DFT results

| crystal | space group | theory | result |
|---|---|---|---|
| Tl$_2$NpBr$_6$ | P$\bar{3}$1m | r2SCAN+rVV10 | mean Bader atomic volume of thallium 33.2 Å³; mean Bader atomic volume of neptunium 19.6 Å³; mean Bader atomic volume of bromine 39.9 Å³ |
| YRhIn$_4$ | Cmcm | r2SCAN | mean Bader atomic volume of yttrium 17.9 Å³; mean Bader atomic volume of rhodium 22.1 Å³; mean Bader atomic volume of indium 23.9 Å³ |
| MoRuP | Pnma | r2SCAN | mean Bader atomic volume of molybdenum 13.4 Å³; mean Bader atomic volume of ruthenium 14.1 Å³; mean Bader atomic volume of phosphorus 13.0 Å³ |
| Pd$_8$GeBi$_2$ | C2/m | r2SCAN | mean Bader atomic volume of palladium 16.8 Å³; mean Bader atomic volume of germanium 12.7 Å³; mean Bader atomic volume of bismuth 20.0 Å³ |
| CdSnAsP | R3m | r2SCAN+rVV10 | mean Bader atomic volume of cadmium 22.0 Å³; mean Bader atomic volume of tin 24.8 Å³; mean Bader atomic volume of arsenic 32.1 Å³; mean Bader atomic volume of phosphorus 28.1 Å³ |
| SrCrF$_4$ | C2/c | r2SCAN+U | mean Bader atomic volume of strontium 16.2 Å³; mean Bader atomic volume of chromium 11.9 Å³; mean Bader atomic volume of fluorine 15.0 Å³ |
| monoclinic Li2Ba2US5 | C2/m | r2SCAN | mean Bader atomic volume of lithium 3.6 Å³; mean Bader atomic volume of barium 26.9 Å³; mean Bader atomic volume of uranium 19.9 Å³; mean Bader atomic volume of sulfur 33.1 Å³ |
| Cd$_3$ZnBr$_8$ | R$\bar{3}$m | r2SCAN+rVV10 | mean Bader atomic volume of cadmium 16.7 Å³; mean Bader atomic volume of zinc 11.7 Å³; mean Bader atomic volume of bromine 34.0 Å³ |
| Ti$_2$NbFe | P4/mmm | r2SCAN | mean Bader atomic volume of titanium 11.1 Å³; mean Bader atomic volume of niobium 21.8 Å³; mean Bader atomic volume of iron 17.6 Å³ |
| Nb$_2$Mn$_3$Si | P6$_3$/mmc | r2SCAN | mean Bader atomic volume of niobium 14.7 Å³; mean Bader atomic volume of manganese 12.4 Å³; mean Bader atomic volume of silicon 15.2 Å³ |
| Ca$_3$Ag$_2$InAl$_6$ | R$\bar{3}$m | r2SCAN | mean Bader atomic volume of calcium 14.8 Å³; mean Bader atomic volume of silver 26.1 Å³; mean Bader atomic volume of indium 30.5 Å³; mean Bader atomic volume of aluminum 20.5 Å³ |
| Mg$_2$Hf$_2$Rh$_3$ | R$\bar{3}$m | r2SCAN | mean Bader atomic volume of magnesium 7.0 Å³; mean Bader atomic volume of hafnium 14.5 Å³; mean Bader atomic volume of rhodium 27.9 Å³ |